Computed values

La<sub>2</sub>RuIn in Amm2, orthorhombic
functional: r2SCAN meta-GGA
V<sub>zz</sub>(Ru): -8.39 ×10²¹ V/m²
asymmetry parameter of the electric field gradient at Ru: 0.78
magnitude of e²qQ/h at the Ru site: 93.3 MHz
frequency of the uppermost Ru NQR line: 25.6 MHz
V<sub>zz</sub>(In): 15.1 ×10²¹ V/m²
asymmetry parameter of the electric field gradient at In: 0.39

MgLaCuZn in F-43m, cubic, Ag dopant on a Mg site, on 1 of 8 sublattice sites
functional: DFT (PBEsol)
density of states within about 0.4 eV of the Fermi energy: 0.546 states/eV per atom

CdBe<sub>2</sub>Se<sub>3</sub> in Fdd2, orthorhombic, holes
functional: r2SCAN + SOC
thermoelectric power (TEP) at 900 K with doping of 1e+18 per cubic centimetre: 668 uV/K
thermoelectric power (TEP) at 900 K with doping of 1e+19 per cubic centimetre: 470 uV/K
thermoelectric power (TEP) at 900 K with doping of 1e+20 per cubic centimetre: 278 uV/K
thermoelectric power (TEP) at 900 K with doping of 1e+21 per cubic centimetre: 113 uV/K

MgPuF5 in C2/c
functional: r2SCAN shifted to the HSE06 gap
n<sub>∞</sub>: 1.46
high-frequency relative permittivity: 2.14
refractive index at 589 nm: 1.47
long-wavelength birefringence: 0.023
birefringence at 589 nm: 0.025
Abbe no.: 80

ScTeS in C2/m, monoclinic
functional: r2SCAN meta-GGA
average volume per atom: 27.5 Å3/atom

ScBe<sub>3</sub>AlC<sub>3</sub> in R3m, rhombohedral
functional: r2SCAN meta-GGA
shear elastic modulus: 168 GPa
tensile modulus: 387 GPa

AuIn<sub>6</sub>Ge<sub>2</sub> in P-62m, hexagonal
functional: r2SCAN meta-GGA
remark: metallic, and in good metals electrons carry most of the heat
Pugh ratio (K/G): 7.22
longitudinal wave speed c<sub>L</sub>: 2.88 km/s
shear-wave speed c<sub>s</sub>: 0.98 km/s
mean sound velocity v<sub>m</sub>: 1.12 km/s
T<sub>Debye</sub>: 116 K
minimal lattice thermal conductivity (k<sub>min</sub>): 0.33 W/(m K)

LiTlNd<sub>2</sub>Mo<sub>4</sub>O<sub>16</sub> in C2/c, monoclinic, O vacancy, 8f site, fractional coordinates 0.23, 0.16, 0.87
functional: r2SCAN with HSE06 band edges
zero-phonon line (ZPL) for hole capture at q = +1: 1.91 eV
lattice relaxation energy for hole capture by the +1 charge state: 0.98 eV
average phonon energy for hole capture in charge state +1: 71 meV
classical barrier height E<sub>b</sub> for nonradiative h⁺ capture at q = +1: 0.22 eV
luminescence band maximum for radiative capture of a hole by the defect with charge +1: 0.93 eV
photoluminescence linewidth at 300 K for recombination of a valence-band hole with the defect in charge state +1: 0.66 eV

B<sub>5</sub>PAsSb<sub>3</sub> in R3m, rhombohedral, (10-10)-plane biaxial strain: +0.75%
functional: HSE06 hybrid DFT
average volume per atom: 15.9 Å3/atom

CaSn2O4 in Imma, 119Sn Mössbauer spectrum
functional: r2SCAN meta-GGA
average isomer shift relative to CaSnO<sub>3</sub> or SnO<sub>2</sub>: 1.76 mm/s

WSi<sub>2</sub>O<sub>6</sub> in C2/c, monoclinic
functional: r2SCAN+U
saturation magnetic polarisation J<sub>s</sub>: 0.21 T

Ca<sub>3</sub>NiAl<sub>3</sub>Si<sub>2</sub> in P-62m, hexagonal
functional: r2SCAN meta-GGA
unscreened free-electron (Drude) plasma energy: 3.28 eV
lowest unscreened intraband plasma energy over electric-field directions: 2.71 eV
lowest plasmon frequency: 13.91 eV
percentage of solar radiation absorbed by an opaque slab: 48 %
T<sub>lum</sub> (film thickness 10 nm): 21 %
width of the hyperbolic frequency range: 0.00 eV

Pt<sub>7</sub>In<sub>3</sub> in C2/m, monoclinic
functional: PET-OMat-S (machine-learned potential)
average volume per atom: 16.9 Å3/atom

Cu2HgSnTe2S2 in C2
functional: r2SCAN+rVV10
Fermi-level DOS projected onto S 3p orbitals (per eV per S atom): 0.004

Ba<sub>2</sub>Sc<sub>2</sub>O<sub>5</sub> in Pbam, orthorhombic
functional: fully quasi-harmonic phonons in HSE06 (with r2SCAN's k-mesh correction)
HSE06 fully quasi-harmonic mean linear CTE at 300 K: 11.8 10⁻⁶/K

CaYIr<sub>4</sub> in P-6m2, hexagonal
functional: r2SCAN meta-GGA
average volume per atom: 17.7 Å3/atom

ScSbSe2Te in Cm, sheet, 1 layer
functional: PET-OMat-S+D3(BJ) (machine-learned potential)
cleavage energy: 0.39 J/m²

CoSn(10-10) in P6/mmm, hexagonal
functional: r2SCAN meta-GGA
surface energy γ: 1.17 J/m²

ZnSeO4·H2O in C2/c
functional: r2SCAN meta-GGA
high-frequency relative permittivity: 2.94
ε<sub>0</sub> − ε<sub>∞</sub>: 4.63
optical refractive index: 1.72
double refraction: 0.100
optical reflectivity at photon energies below E<sub>g</sub>: 0.069
electronic dipole polarizability: 9.04 Å³ per formula unit

Sr<sub>2</sub>CaAuN in P4/mmm, tetragonal
functional: r2SCAN+rVV10
maximum ρλ over the transport axes: 24.0 ×10⁻¹⁶ Ω m²

Sr<sub>2</sub>InRhO<sub>6</sub> in P2<sub>1</sub>/c, monoclinic
functional: r2SCAN meta-GGA
heat of formation: -2.03 eV atom⁻¹

BaTiO<sub>3</sub>/Sr<sub>0.5</sub>Pb<sub>0.5</sub>Zr<sub>0.25</sub>Sn<sub>0.75</sub>O<sub>3</sub> heterojunction, (001) orientation, at the in-plane lattice constant of BaTiO<sub>3</sub>
functional: a dielectric-dependent hybrid + SOC
valence band offset of BaTiO<sub>3</sub> with respect to Sr<sub>0.5</sub>Pb<sub>0.5</sub>Zr<sub>0.25</sub>Sn<sub>0.75</sub>O<sub>3</sub>: -0.176 eV
theoretical E<sub>g</sub>(BaTiO<sub>3</sub>): 3.187 eV
theoretical E<sub>g</sub>(Sr<sub>0.5</sub>Pb<sub>0.5</sub>Zr<sub>0.25</sub>Sn<sub>0.75</sub>O<sub>3</sub>): 4.425 eV

WReS<sub>4</sub>, sheet
functional: optB88-vdW
electron work function: 4.56 eV

W<sub>2</sub>P in I4/mcm, tetragonal
functional: r2SCAN meta-GGA
density of states within about 0.2 eV of the Fermi energy: 0.600 states/eV per atom

Si–N glass (42.9 at.% Si and 57.1 at.% N), Ca in an interstitial position
functional: HSE06 hybrid DFT
remark: this method missed its lab check in oxides; a learned potential made the glass; only 2 of 6 sites gave a value
standard deviation of the site distribution of vertical levels for the 0 to +1 transition, referenced to the valence band top: 0.12 eV

MgCdSeS in P3m1
functional: Boltzmann equation in r2SCAN
coherence fraction κ<sub>C</sub>/(κ<sub>P</sub> + κ<sub>C</sub>) at 300 K from r2SCAN BTE calculations: 0.70 %
max/min LTC anisotropy at 300 K (DFT-r2SCAN + BTE): 1.42
κ<sub>lat</sub> along the lowest-conductivity axis (T = 300 K, r²SCAN): 7.53 W/(m K)
average relative linewidth ⟨Γ/ω⟩ at 300 K from the r2SCAN phonon Boltzmann equation: 1.31 %
direction-averaged lattice contribution to the thermal conductivity at 300 K from Boltzmann transport theory at the r2SCAN level: 9.64 W/(m K)

SrAu3Si2 in C2/m
functional: r2SCAN meta-GGA
width of the hyperbolic frequency range: 0.00 eV
interband ε<sub>2</sub> averaged over 800–2500 nm: 34

RbLaZnS3 in Cmcm
functional: r2SCAN+rVV10
mean net atomic charge of Rb from Bader analysis: 0.83 e
mean net atomic charge of La from Bader analysis: 1.92 e
mean net atomic charge of Zn from Bader analysis: 0.84 e
mean net atomic charge of S from Bader analysis: -1.20 e

VFeIrAl in F-43m
functional: r2SCAN meta-GGA
reflectance at a wavelength of 450 nm: 57 %
reflectance at a wavelength of 550 nm: 53 %
reflectance at a wavelength of 633 nm: 56 %
reflectance at a wavelength of 650 nm: 56 %

Fr<sub>2</sub>CeCuCl<sub>6</sub> in Fm-3m, cubic
functional: r2SCAN+U shifted to the HSE06 gap
n<sub>∞</sub>: 1.75
high-frequency relative permittivity: 3.06
refractive index at 589 nm: 1.78
Abbe no.: 35
photon energy hν at the 1 per micron onset of direct absorption: 4.00 eV
theoretical absorption onset energy minus bandgap: 0.07 eV

Sc<sub>3</sub>Mg<sub>3</sub>PtAu<sub>2</sub> in P-62m, hexagonal
functional: r2SCAN meta-GGA
mean net atomic charge of Sc from Bader analysis: 1.59 e
mean net atomic charge of Mg from Bader analysis: 1.49 e
mean net atomic charge of Pt from Bader analysis: -3.71 e
mean net atomic charge of Au from Bader analysis: -2.76 e

Mg<sub>8</sub>Nb<sub>7</sub>O<sub>24</sub>(HCO<sub>3</sub>) in Pm, monoclinic
functional: r2SCANh
density ρ: 3.74 g cm⁻³
energy above the lowest-energy combination of other phases: 133 meV per atom